Calculated properties

| formula | space group | theory | result |
|---|---|---|---|
| TiRh4Zn2In | #123 | r²SCAN | Ti 3d contribution to N(EF) in states per eV per Ti atom 0.26; Rh 4d contribution to N(EF) in states per eV per Rh atom 0.25; Zn 3d contribution to N(EF) in states per eV per Zn atom 0.006; In 5s contribution to N(EF) in states per eV per In atom 0.009; In 5p contribution to N(EF) in states per eV per In atom 0.11 |
| Hf2Pd3Au4 | C2/m | r²SCAN | Hf 5d contribution to N(EF) in states per eV per Hf atom 0.53; Pd 4d contribution to N(EF) in states per eV per Pd atom 0.16; Au 5d contribution to N(EF) in states per eV per Au atom 0.052 |
| Nb2VPd9 | P4/mmm | r²SCAN | Nb 4d contribution to N(EF) in states per eV per Nb atom 0.78; V 3d contribution to N(EF) in states per eV per V atom 0.14; Pd 4d contribution to N(EF) in states per eV per Pd atom 0.079 |
| WFe5 | F-43m | r²SCAN | W 5d contribution to N(EF) in states per eV per W atom 0.96; Fe 3d contribution to N(EF) in states per eV per Fe atom 0.83 |
| Zr3C2 | #12 | r²SCAN | Zr 4d contribution to N(EF) in states per eV per Zr atom 0.54; C 2p contribution to N(EF) in states per eV per C atom 0.081 |
| HgSnSe | #156 | r²SCAN+rVV10 | Hg 5d contribution to N(EF) in states per eV per Hg atom 0.001; Sn 5s contribution to N(EF) in states per eV per Sn atom 0.058; Sn 5p contribution to N(EF) in states per eV per Sn atom 0.12; Se 4p contribution to N(EF) in states per eV per Se atom 0.12 |
| TiNi2In5 | #139 | r²SCAN | Ti 3d contribution to N(EF) in states per eV per Ti atom 0.99; Ni 3d contribution to N(EF) in states per eV per Ni atom 0.43; In 5s contribution to N(EF) in states per eV per In atom 0.028; In 5p contribution to N(EF) in states per eV per In atom 0.15 |
| TiNb2 | C2/m | r²SCAN | Ti 3d contribution to N(EF) in states per eV per Ti atom 1.23; Nb 4d contribution to N(EF) in states per eV per Nb atom 0.99 |
| Hf6Al2N | #225 | r²SCAN | Hf 5d contribution to N(EF) in states per eV per Hf atom 1.18; Al 3p contribution to N(EF) in states per eV per Al atom 0.19; N 2p contribution to N(EF) in states per eV per N atom 0.18 |
| TmCuAl | #189 | r²SCAN | Tm 5d contribution to N(EF) in states per eV per Tm atom 0.82; Cu 3d contribution to N(EF) in states per eV per Cu atom 0.091; Al 3p contribution to N(EF) in states per eV per Al atom 0.50 |
| Ca2MnRh4As3 | #115 | r²SCAN | Ca 3d contribution to N(EF) in states per eV per Ca atom 0.28; Mn 3d contribution to N(EF) in states per eV per Mn atom 0.20; Rh 4d contribution to N(EF) in states per eV per Rh atom 0.49; As 4s contribution to N(EF) in states per eV per As atom 0.022; As 4p contribution to N(EF) in states per eV per As atom 0.43 |
| Ca5YAg6 | #65 | r²SCAN | Ca 3d contribution to N(EF) in states per eV per Ca atom 0.69; Y 4d contribution to N(EF) in states per eV per Y atom 1.64; Ag 4d contribution to N(EF) in states per eV per Ag atom 0.040 |